First-principles data

At the DFT (PBEsol) level, FeCu4Se3S (Cm, no. 8) shows a volume of the unit cell (Z = 2) of 324.5 Å³. At the DFT (PBEsol) level, Au3Sb2 (R-3m) shows a volume of the unit cell (hexagonal axes) of 328.1 Å³, a number of formula units Z of 3 and a volume per atom of 21.87 Å³. According to DFT (r2SCAN), NaPd6O8 (Pm-3) has a volume of the unit cell of 177.2 Å³ and a number of atoms in the cell of 15. At the PET-MAD-S 1.6 (machine-learned potential) level, HfSi (Cmmm) (remark: doubtful: it relaxed to a cell whose proportions differ from the given one's by over 8%) shows a volume of the unit cell (4 atoms) of 70.01 Å³ and a volume per atom of 17.50 Å³. According to GFN1-xTB (tight binding), WMoSe4 (Pmma, no. 51) has a volume of the unit cell of 232.0 Å³ and a number of formula units Z of 2. According to DFT (r2SCAN), TaW2MoTcO15 (R3c, no. 161) has a volume of the unit cell (hexagonal axes, Z = 6) of 1597 Å³. At the DFT (r2SCAN) level, Mn2Ni3Ga (P63/mmc, no. 194) shows a volume of the unit cell of 150.0 Å³ and a number of formula units Z of 2. At the DFT (r2SCAN) level, CaMg2Cu4 (I4/mmm, no. 139) shows a volume of the unit cell of 235.5 Å³ and a number of formula units Z of 2. At the DFT (PBEsol) level, Rb2SnCl6 (P-3m1, no. 164) shows a volume of the unit cell (Z = 1) of 260.6 Å³ and a volume per atom of 28.96 Å³. According to AM05, wurtzite SiGe (P63mc, no. 186) has a volume of the unit cell of 84.89 Å³ and a number of formula units Z of 2. According to PET-OMat-S (machine-learned potential), Mg2ZnCoF8 (P-1, no. 2) has a volume of the unit cell (Z = 1) of 141.1 Å³. According to Stillinger-Weber (force field), ordered Cd0.6Hg0.4Se0.4Te0.6 (R3m, no. 160) has a volume of the unit cell (hexagonal axes) of 938.5 Å³, a number of atoms in the cell of 30 and a volume per atom of 31.28 Å³.